compound & symmetry & functional & result \\
\hline
AsClCu$_{2}$ & #156 & MACE-MPA-0 (machine-learned potential) & volume of the unit cell (4 atoms) 70.65 Å³ \\
At$_{4}$La$_{4}$Se$_{3}$Te & #8 & r2SCAN+D4 & volume of the unit cell 974.9 Å³; number of atoms in the cell 24 \\